When Cs2AgBiI5Br (I4mm) is calculated with PET-MAD-S 1.6 (machine-learned potential) (remark: doubtful: the cell and its end members may not have kept one structure), the energy of mixing from Cs2AgBiBr6 and Cs2AgBiI6 in the Fm-3m structure is 4.099 meV/atom.
When In3ZrF7 (P1) is calculated with r2SCAN+rVV10, the highest phonon frequency is 568 cm-1, the highest longitudinal phonon frequency at gamma is 566 cm-1, the mean phonon frequency is 190 cm-1, the Debye temperature of the mean phonon frequency is 364 K, the widest phonon gap is 98 cm-1 and the zero point energy is 35.3 meV/atom.
When GaTiSe3 (Pnma) is calculated with r2SCAN+rVV10, the energy above hull is 58 meV/atom, the cohesive energy is 4.21 eV/atom and the density is 4.85 g/cm³.
When Sc6P2S (P2_1/c) is calculated with r2SCAN, the unscreened plasma energy of free electrons is 1.69 eV, the least unscreened plasma energy over polarisations is 1.59 eV, the lowest plasmon is 16.74 eV, the sunlight absorbed by an opaque piece is 55 %, the daylight through a 10 nm film is 43 % and the width of hyperbolic range is 0.00 eV.
We ran r2SCAN on the (0001) face of LiBe3B4N (P-6m2) and found that its surface energy is 0.95 J/m².
We ran r2SCAN on NaNbS2 (P63/mmc) and found that its electronic permittivity is 10.6, its ionic permittivity is 1.50, its refractive index is 3.26, its birefringence is 1.349, its reflectance below the gap is 0.281 and its electronic polarisability is 13.0 Å³ per formula unit.
We ran HSE06 on In(i) in ordered In0.25Ga1.75O3 (P-1) (remark: further charges may be stable) and found that its transition level above valence band (+2/+1) is 3.35 eV, its transition level below conduction band (+2/+1) is 0.59 eV, its transition level above valence band (+1/0) is 3.91 eV and its transition level below conduction band (+1/0) is 0.03 eV.
We ran r2SCAN on tin-119 Mössbauer spectra of Ba2AlSn2F11 (P3_2) and found that its mean isomer shift against CaSnO3 or SnO2 is 3.53 mm/s.
When La2Mn12GaGe11 (Cm) is calculated with r2SCAN, the states at the Fermi level per eV per atom of its element (Ge 4p) is 0.17.
We ran r2SCAN on CoAl3O6 (R3) (temperature: 300, grain: 20) and found that its lattice thermal conductivity in its best direction at 300 K by the Boltzmann equation in r2SCAN is 37.86 W/(m K), its mean lattice thermal conductivity with one isotope of each element at 300 K by the Boltzmann equation in r2SCAN is 35.85 W/(m K), its share of the heat-carrying phonons' scattering that is by four-phonon collisions at 300 K by the Boltzmann equation in r2SCAN is 2.0 %, its free path beyond which half of the heat is carried at 300 K by the Boltzmann equation in r2SCAN is 74.1 nm, its lattice thermal conductivity along a at 300 K by the Boltzmann equation in r2SCAN is 34.79 W/(m K) and its lattice thermal conductivity along b at 300 K by the Boltzmann equation in r2SCAN is 34.79 W/(m K).
When Cd3Hg2Te5 (Cm) is calculated with BEEF-vdW, the computed gap between filled and empty levels is 0.095 eV.
When NdPdSn (Pnma) is calculated with r2SCAN, the colour CIELAB (L*) is 71, the colour CIELAB (a*) is 1, the colour CIELAB (b*) is 3 and the colour CIELAB (C*) is 4.
When ordered Cd0.8Mg0.2O (I4/m) is calculated with MACE-MPA-0 (machine-learned potential), the energy of formation is -1.45 eV per atom.
When MoAl2Cu3 (C2) is calculated with PET-OMat-S (machine-learned potential) (remark: doubtful: the cell and its end members may not have kept one structure), the energy of mixing from MoAl5 and MoCu5 in the R32 structure is -37.85 meV/atom.
When InGa5P5Sb (P3m1) (+2.4% biaxial strain in the (0001) plane) is calculated with r2SCAN+SOC, the volume is 23.4 Å³ per atom.
We ran r2SCAN + SOC on n-type conduction in palladium(II) hexafluoroantimonate (P-1) (remark: The undoped crystal's own electrons and holes change the coefficient by 10 μV/K or more up to 10¹⁸ per cm³ at 600 K and up to 10¹⁹ at 900 K, and the second set's often at heavier doping and lower temperature too. Those values hang on the gap, and on giving electrons and holes the same relaxation time. r2SCAN usually makes a gap too narrow. HSE06 gives these bands a gap of 2.87 eV; The electrons are so heavy that they may hop rather than move in bands, which the calculation assumes) and found that its highest power factor over relaxation time (300 K) is 10 ×10¹⁰ W/(m K² s), its highest power factor over relaxation time (600 K) is 12 ×10¹⁰ W/(m K² s) and its highest power factor over relaxation time (900 K) is 10 ×10¹⁰ W/(m K² s).
When ZnS(10-10) (P6_3mc) [4H polytype] on a BaSe3(100) (P-42_1m) substrate is calculated with r2SCAN+rVV10 with HSE06 band edges, the valence offset (film less substrate) is -0.75 eV and the conduction offset (film less substrate) is 0.83 eV.
We ran r2SCAN on LaScZn2 (P4/mmm) and found that its interband ε2 (0.5 eV) is 46, its interband ε2 (0.75 eV) is 32, its interband ε2 (1 eV) is 28, its interband ε2 (1.25 eV) is 28, its interband ε2 (1.5 eV) is 23 and its interband ε2 (2 eV) is 20.
When Sr2AgAu3Al4 (P-4m2) is calculated with r2SCAN, the resistivity times mean free path along worst axis is 37.3 ×10⁻¹⁶ Ω m².
When ZnTeO4 (C2/c) is calculated with r2SCAN, the vibrational free energy (50 K) is 71 meV/atom, the vibrational free energy (100 K) is 69 meV/atom, the vibrational free energy (200 K) is 59 meV/atom, the vibrational free energy (298 K) is 43 meV/atom, the vibrational free energy (600 K) is -43 meV/atom and the vibrational free energy (1000 K) is -211 meV/atom.
When TlIrTeO6 (Imma) is calculated with r2SCAN, the electron mass (along a) is 0.31 m_e, the electron mass (along b) is 2.7 m_e and the electron mass (along c) is 3.2 m_e.
When holes in BaZrSi3O9 (P-6c2) is calculated with r2SCAN + SOC, the Seebeck coefficient at 600 K (doping 1e+18 per cm³) is 766 μV/K, the Seebeck coefficient at 600 K (doping 1e+19 per cm³) is 567 μV/K, the Seebeck coefficient at 600 K (doping 1e+20 per cm³) is 369 μV/K and the Seebeck coefficient at 600 K (doping 1e+21 per cm³) is 174 μV/K.
We ran PBE0 on the Lu(Hf)-Ti(Hf) complex in m-hafnium oxide and found that its binding energy (positive if they attract) (Lu_Hf(+1) + Ti_Hf(+1) → Lu_Hf–Ti_Hf(+2)) is 0.09 eV, its binding energy (positive if they attract) (Lu_Hf(0) + Ti_Hf(+1) → Lu_Hf–Ti_Hf(+1)) is 0.17 eV, its binding energy (positive if they attract) (Lu_Hf(0) + Ti_Hf(0) → Lu_Hf–Ti_Hf(0)) is 0.17 eV, its binding energy (positive if they attract) (Lu_Hf(-1) + Ti_Hf(0) → Lu_Hf–Ti_Hf(-1)) is 0.16 eV, its binding energy (positive if they attract) (Lu_Hf(-1) + Ti_Hf(-1) → Lu_Hf–Ti_Hf(-2)) is -0.16 eV and its binding energy (positive if they attract) (Lu_Hf(-1) + Ti_Hf(-2) → Lu_Hf–Ti_Hf(-3)) is -0.38 eV.
We ran HSE06 on RbCaInCl4 (I4mm) and found that its computed band gap is 4.46 eV.
When Ba6Sb2N (Cmce) is calculated with r2SCAN+rVV10, the electrons per atom (filled shells, Ba 5p) is 6.0, the band centre from the Fermi level (filled shells, Ba 5p) is -14.30 eV, the electrons per atom (filled shells, Sb 5s) is 1.8, the band centre from the Fermi level (filled shells, Sb 5s) is -8.84 eV, the electrons per atom (filled shells, Sb 5p) is 4.8 and the band centre from the Fermi level (filled shells, Sb 5p) is -2.06 eV.
When V2MoSiO6 (P1) (T = 300 K) is calculated with r2SCAN+U, the cubic forces at classical thermal displacements percent of harmonic is 14, the four phonon percent of heat carrying phonons scattering is 2 and the tunnelling percent of conductivity is 2.
When AgWO4 (P-1) is calculated with r2SCAN+U, the computed least direct gap is 0.74 eV.
We ran r2SCAN on TiNb2Ge (Cmcm) (remark: metallic, and in good metals electrons carry most of the heat) and found that its bulk over shear modulus is 2.59, its longitudinal sound speed is 5.66 km/s, its transverse sound speed is 2.86 km/s, its mean sound speed is 3.21 km/s, its Debye temperature is 369 K and its minimum lattice thermal conductivity is 0.95 W/(m K).
We ran PBEsol on KF2 (R-3m) (remark: without LO-TO splitting) and found that its top optical phonon is 544 cm⁻¹.
When LaNi3ZnAl (P2/m) is calculated with r2SCAN, the volume is 15.5 Å³ per atom.
When TiV2O7 (Pna21) (temperature: 300) is calculated with r2SCAN+U, the lattice thermal conductivity in its best direction at 300 K by the Boltzmann equation in r2SCAN+U is 1.87 W/(m K), the mean lattice thermal conductivity with one isotope of each element at 300 K by the Boltzmann equation in r2SCAN+U is 1.76 W/(m K), the share of the heat-carrying phonons' scattering that is by four-phonon collisions at 300 K by the Boltzmann equation in r2SCAN+U is 22.4 %, the free path beyond which half of the heat is carried at 300 K by the Boltzmann equation in r2SCAN+U is 11.8 nm, the lattice thermal conductivity along a at 300 K by the Boltzmann equation in r2SCAN+U is 1.79 W/(m K) and the lattice thermal conductivity along b at 300 K by the Boltzmann equation in r2SCAN+U is 1.87 W/(m K).
When a self-trapped hole polaron in SrCaSn (Pnma) is calculated with r2SCAN (remark: no self-trapped carrier was found), the trapping energy is 0.00 eV.